Simulation summary

Formula; Symmetry; Theory; Remark; Result
YMnRuSi2; I-4m2; r2SCAN meta-GGA; -; "energy above hull 0.0 meV/atom; cohesive energy 5.44 eV/atom; states at Fermi level 0.26 per eV per atom; unenhanced Sommerfeld coefficient 3.05 mJ/(mol K²); density 6.14 g/cm³"
HfTiPd; P4/mmm; r2SCAN meta-GGA; -; "energy above hull 17 meV/atom; cohesive energy 5.52 eV/atom; states at Fermi level 0.64 per eV per atom; unenhanced Sommerfeld coefficient 4.53 mJ/(mol K²); density 10.44 g/cm³; formation energy with spin-orbit coupling -0.468 eV/atom"
Mg3Ag2Au; P-3m1; r2SCAN meta-GGA; -; "energy above hull 0.0 meV/atom; cohesive energy 2.74 eV/atom; states at Fermi level 0.26 per eV per atom; unenhanced Sommerfeld coefficient 3.66 mJ/(mol K²); density 7.56 g/cm³; formation energy with spin-orbit coupling -0.365 eV/atom"
Ti2AuH2; I4/mmm; PBEsol+DMFT; -; electronic heat capacity coefficient γ 15.045 mJ/(mol K²)
CaO2; C2/c; r2SCAN, harmonic; -; "ratio of the lowest phonon gap's upper edge to its lower (1 if there is no gap) by r2SCAN 1.72; zero-point energy by r2SCAN 62.3 meV per atom; vibrational entropy at 298 K by r2SCAN 58.8 J/(mol K)"
Ba2RhAu; P21/m; r2SCAN meta-GGA; -; "energy above hull 25 meV/atom; cohesive energy 3.72 eV/atom; states at Fermi level 0.15 per eV per atom; unenhanced Sommerfeld coefficient 1.44 mJ/(mol K²); density 7.77 g/cm³; formation energy with spin-orbit coupling -0.479 eV/atom"
Pt5CuSi; P4/mmm; r2SCAN meta-GGA; -; "energy above hull 52 meV/atom; cohesive energy 5.65 eV/atom; states at Fermi level 0.73 per eV per atom; unenhanced Sommerfeld coefficient 12.04 mJ/(mol K²); density 16.91 g/cm³; formation energy with spin-orbit coupling -0.342 eV/atom"
Ti4Ni2As3; Amm2; r2SCAN meta-GGA; -; "energy above hull 23 meV/atom; cohesive energy 4.93 eV/atom; states at Fermi level 0.57 per eV per atom; unenhanced Sommerfeld coefficient 12.15 mJ/(mol K²); density 6.85 g/cm³"
Ca5S4Se; I4/mmm; PET-OMAD-S (machine-learned potential); -; "lowest optical phonon at the zone centre (negative if imaginary) 63.91 cm⁻¹; mean linear thermal expansion coefficient at 300 K 13.98 10⁻⁶/K; mean Grüneisen parameter at 300 K 1.460; heat capacity at constant pressure at 300 K 236.7 J/(mol K); entropy at 298.15 K 305.1 J/(mol K)"
LaPd4CuSn2; R-3m; r2SCAN meta-GGA; -; "energy above hull 63 meV/atom; cohesive energy 4.45 eV/atom; states at Fermi level 0.53 per eV per atom; unenhanced Sommerfeld coefficient 9.92 mJ/(mol K²); density 9.41 g/cm³; formation energy with spin-orbit coupling -0.602 eV/atom"
Y7Ge; C2/m; PET-OMat, harmonic, on a structure that the potential relaxed and DFT didn't; -; "ratio of the lowest phonon gap's upper edge to its lower (1 if there is no gap) by a learned potential 1; zero-point energy by a learned potential 19.5 meV per atom; vibrational entropy at 298 K by a learned potential 350.4 J/(mol K)"
amorphous zirconium tantalum yttrium oxide (Ta/(Zr+Ta+Y) = 0.35, Y/(Zr+Ta+Y) = 0.12); -; r2SCAN+rVV10; a learned potential made the glass; "vibrational entropy at 300 K 2.36 k_B per atom; zero-point energy 69.1 meV/atom"